DFT results

potassium cuprate(III) in Pmmm, orthorhombic by hybrid DFT (HSE06) -> volume of the conventional unit cell (4 atoms) 57.28 Å³